DFT results

r²SCAN+rVV10 gives RhSeF (space group P3m1) (600 K) an upper cut-off frequency enclosing 50% of the integrated spectral thermal conductivity κ(ω) of 79 cm-1 and an upper cut-off frequency enclosing 90% of the integrated spectral thermal conductivity κ(ω) of 134 cm-1.

DFT (r2SCAN) gives MgZn$_2$WN$_4$ (magnesium zinc tungsten nitride) (space group I$\bar{4}$2m) (300 K) an upper cut-off frequency enclosing 50% of the integrated spectral thermal conductivity κ(ω) of 68 cm-1 and an upper cut-off frequency enclosing 90% of the integrated spectral thermal conductivity κ(ω) of 111 cm-1.

DFT (r2SCAN) gives gallium tantalate (space group Cmmm) (300 K) an upper cut-off frequency enclosing 50% of the integrated spectral thermal conductivity κ(ω) of 87 cm-1 and an upper cut-off frequency enclosing 90% of the integrated spectral thermal conductivity κ(ω) of 272 cm-1.

DFT (r2SCAN) predicts that orthorhombic barium disilicide (space group Pnma) (300 K) has an upper cut-off frequency enclosing 50% of the integrated spectral thermal conductivity κ(ω) of 32 cm-1 and an upper cut-off frequency enclosing 90% of the integrated spectral thermal conductivity κ(ω) of 76 cm-1.

DFT (r2SCAN) gives YWN$_3$ (yttrium tungsten nitride) (space group R3c) (300 K) an upper cut-off frequency enclosing 50% of the integrated spectral thermal conductivity κ(ω) of 68 cm-1 and an upper cut-off frequency enclosing 90% of the integrated spectral thermal conductivity κ(ω) of 198 cm-1.

r²SCAN+U gives Zn$_2$Mo$_3$O$_8$ (zinc molybdenum oxide) (space group P6$_3$mc) (300 K) an upper cut-off frequency enclosing 50% of the integrated spectral thermal conductivity κ(ω) of 70 cm-1 and an upper cut-off frequency enclosing 90% of the integrated spectral thermal conductivity κ(ω) of 127 cm-1.

DFT (r2SCAN) gives CuLa$_2$P$_2$O (space group C2/m) (300 K) an upper cut-off frequency enclosing 50% of the integrated spectral thermal conductivity κ(ω) of 53 cm-1 and an upper cut-off frequency enclosing 90% of the integrated spectral thermal conductivity κ(ω) of 133 cm-1.

r²SCAN+rVV10 predicts that ErTlP$_2$Se$_6$ (space group P2$_1$) (600 K) has an upper cut-off frequency enclosing 50% of the integrated spectral thermal conductivity κ(ω) of 19 cm-1 and an upper cut-off frequency enclosing 90% of the integrated spectral thermal conductivity κ(ω) of 56 cm-1.

r²SCAN+rVV10 predicts that copper aluminum ditelluride (space group I$\bar{4}$2d) (600 K) has an upper cut-off frequency enclosing 50% of the integrated spectral thermal conductivity κ(ω) of 32 cm-1 and an upper cut-off frequency enclosing 90% of the integrated spectral thermal conductivity κ(ω) of 80 cm-1.

DFT (r2SCAN) gives Y4Al2O9 (space group P21/c) (at 300 K) an upper cut-off frequency enclosing 50% of the integrated spectral thermal conductivity κ(ω) of 47 cm-1 and an upper cut-off frequency enclosing 90% of the integrated spectral thermal conductivity κ(ω) of 136 cm-1.

DFT (r2SCAN) gives vanadium antimonate (space group P2$_1$/c) (300 K) an upper cut-off frequency enclosing 50% of the integrated spectral thermal conductivity κ(ω) of 98 cm-1 and an upper cut-off frequency enclosing 90% of the integrated spectral thermal conductivity κ(ω) of 233 cm-1.

r²SCAN+U predicts that Mn4SiO7 (space group P63) (at 300 K) has an upper cut-off frequency enclosing 50% of the integrated spectral thermal conductivity κ(ω) of 66 cm-1 and an upper cut-off frequency enclosing 90% of the integrated spectral thermal conductivity κ(ω) of 219 cm-1.

DFT (r2SCAN) gives antiperovskite InSc$_3$N (300 K) an upper cut-off frequency enclosing 50% of the integrated spectral thermal conductivity κ(ω) of 98 cm-1 and an upper cut-off frequency enclosing 90% of the integrated spectral thermal conductivity κ(ω) of 208 cm-1.

DFT (r2SCAN) predicts that cubic iron diselenide (600 K) has an upper cut-off frequency enclosing 50% of the integrated spectral thermal conductivity κ(ω) of 113 cm-1 and an upper cut-off frequency enclosing 90% of the integrated spectral thermal conductivity κ(ω) of 206 cm-1.

DFT (r2SCAN) gives ZnPtF$_6$ (zinc platinum fluoride) (space group R$\bar{3}$) (300 K) an upper cut-off frequency enclosing 50% of the integrated spectral thermal conductivity κ(ω) of 58 cm-1 and an upper cut-off frequency enclosing 90% of the integrated spectral thermal conductivity κ(ω) of 130 cm-1.

DFT (r2SCAN) predicts that Ca$_2$Si$_5$N$_8$ (space group Cc) (300 K) has an upper cut-off frequency enclosing 50% of the integrated spectral thermal conductivity κ(ω) of 80 cm-1 and an upper cut-off frequency enclosing 90% of the integrated spectral thermal conductivity κ(ω) of 407 cm-1.

DFT (r2SCAN) predicts that Gd2Si2O7 (space group C2/m) (at 600 K) has an upper cut-off frequency enclosing 50% of the integrated spectral thermal conductivity κ(ω) of 63 cm-1 and an upper cut-off frequency enclosing 90% of the integrated spectral thermal conductivity κ(ω) of 378 cm-1.

DFT (r2SCAN) predicts that potassium stannate (space group Pnma) (300 K) has an upper cut-off frequency enclosing 50% of the integrated spectral thermal conductivity κ(ω) of 67 cm-1 and an upper cut-off frequency enclosing 90% of the integrated spectral thermal conductivity κ(ω) of 472 cm-1.

DFT (r2SCAN) gives UPr$_3$O$_6$Cl$_3$ (space group P6$_3$/m) (600 K) an upper cut-off frequency enclosing 50% of the integrated spectral thermal conductivity κ(ω) of 48 cm-1 and an upper cut-off frequency enclosing 90% of the integrated spectral thermal conductivity κ(ω) of 420 cm-1.

r²SCAN+U predicts that CuMgCoF$_6$ (copper magnesium cobalt fluoride) (space group C2/c) (300 K) has an upper cut-off frequency enclosing 50% of the integrated spectral thermal conductivity κ(ω) of 75 cm-1 and an upper cut-off frequency enclosing 90% of the integrated spectral thermal conductivity κ(ω) of 218 cm-1.

r²SCAN+rVV10 gives pseudocubic cadmium indium selenide (300 K) an upper cut-off frequency enclosing 50% of the integrated spectral thermal conductivity κ(ω) of 34 cm-1 and an upper cut-off frequency enclosing 90% of the integrated spectral thermal conductivity κ(ω) of 66 cm-1.

r²SCAN+U+rVV10 gives CoMnO$_4$ (cobalt manganese oxide) (space group Pmc2$_1$) (300 K) an upper cut-off frequency enclosing 50% of the integrated spectral thermal conductivity κ(ω) of 152 cm-1 and an upper cut-off frequency enclosing 90% of the integrated spectral thermal conductivity κ(ω) of 295 cm-1.

r²SCAN+rVV10 gives strontium hydride iodide (space group P4/nmm) (300 K) an upper cut-off frequency enclosing 50% of the integrated spectral thermal conductivity κ(ω) of 50 cm-1 and an upper cut-off frequency enclosing 90% of the integrated spectral thermal conductivity κ(ω) of 94 cm-1.

DFT (r2SCAN) predicts that Sr2(SeO4)F2 (space group C2/c) (at 300 K) has an upper cut-off frequency enclosing 50% of the integrated spectral thermal conductivity κ(ω) of 59 cm-1 and an upper cut-off frequency enclosing 90% of the integrated spectral thermal conductivity κ(ω) of 224 cm-1.

DFT (r2SCAN) gives wadsleyite (magnesium orthosilicate) (300 K) an upper cut-off frequency enclosing 50% of the integrated spectral thermal conductivity κ(ω) of 114 cm-1 and an upper cut-off frequency enclosing 90% of the integrated spectral thermal conductivity κ(ω) of 256 cm-1.

DFT (r2SCAN) predicts that ScGaAl$_2$O$_6$ (scandium gallium aluminum oxide) (space group C2/c) (600 K) has an upper cut-off frequency enclosing 50% of the integrated spectral thermal conductivity κ(ω) of 86 cm-1 and an upper cut-off frequency enclosing 90% of the integrated spectral thermal conductivity κ(ω) of 337 cm-1.

DFT (r2SCAN) predicts that Sr$_2$GdO$_4$ (strontium gadolinium oxide) (space group Pbam) (600 K) has an upper cut-off frequency enclosing 50% of the integrated spectral thermal conductivity κ(ω) of 59 cm-1 and an upper cut-off frequency enclosing 90% of the integrated spectral thermal conductivity κ(ω) of 159 cm-1.

r²SCAN+rVV10 predicts that InK$_6$Te$_4$Cl (space group P6$_3$mc) (300 K) has an upper cut-off frequency enclosing 50% of the integrated spectral thermal conductivity κ(ω) of 21 cm-1 and an upper cut-off frequency enclosing 90% of the integrated spectral thermal conductivity κ(ω) of 80 cm-1.

DFT (r2SCAN) gives BaCu4TiO(PO4)4 (space group P4212) (at 300 K) an upper cut-off frequency enclosing 50% of the integrated spectral thermal conductivity κ(ω) of 50 cm-1 and an upper cut-off frequency enclosing 90% of the integrated spectral thermal conductivity κ(ω) of 234 cm-1.

DFT (r2SCAN) gives Ca$_2$P$_2$O$_7$·2H$_2$O (space group P$\bar{1}$) (300 K) an upper cut-off frequency enclosing 50% of the integrated spectral thermal conductivity κ(ω) of 58 cm-1 and an upper cut-off frequency enclosing 90% of the integrated spectral thermal conductivity κ(ω) of 165 cm-1.

DFT (r2SCAN) gives BaRhF$_5$ (barium rhodium fluoride) (space group P2$_1$2$_1$2$_1$) (300 K) an upper cut-off frequency enclosing 50% of the integrated spectral thermal conductivity κ(ω) of 43 cm-1 and an upper cut-off frequency enclosing 90% of the integrated spectral thermal conductivity κ(ω) of 108 cm-1.

DFT (r2SCAN) predicts that SrLaON (space group R3m) (at 600 K) has an upper cut-off frequency enclosing 50% of the integrated spectral thermal conductivity κ(ω) of 75 cm-1 and an upper cut-off frequency enclosing 90% of the integrated spectral thermal conductivity κ(ω) of 178 cm-1.